DFT results

r2SCAN + SOC gives holes in LiTiO(PO4) (Pnma) a Seebeck coefficient at 300 K (doping 1e+18 per cm³) of 694 μV/K, a Seebeck coefficient at 300 K (doping 1e+19 per cm³) of 496 μV/K, a Seebeck coefficient at 300 K (doping 1e+20 per cm³) of 300 μV/K and a Seebeck coefficient at 300 K (doping 1e+21 per cm³) of 119 μV/K. r2SCAN + SOC predicts that electrons in SrGaSbO (P63mc) has a Seebeck coefficient at 300 K (doping 1e+18 per cm³) of -532 μV/K, a Seebeck coefficient at 300 K (doping 1e+19 per cm³) of -336 μV/K, a Seebeck coefficient at 300 K (doping 1e+20 per cm³) of -156 μV/K and a Seebeck coefficient at 300 K (doping 1e+21 per cm³) of -47 μV/K.